DFT results

Task: estimate the PET-MAD-S 1.6 (machine-learned potential) result for CuIrW2 [Cmmm].
Answer: bulk elastic modulus 267 GPa